Simulation summary

Calculations on HfZr2Zn (space group P4/mmm) with DFT (PBEsol) yield a ΔE_f of -0.14 eV atom⁻¹.

Calculations on orthorhombic DyOsB₂ (space group Pnma) with DFT (r2SCAN) yield a r2SCAN full-QHA average linear CTE at 300 K of 6.8 10⁻⁶/K and a percentage of the positive CTE contribution offset by negative-Grüneisen modes at 300 K (r2SCAN) of 0.0 %.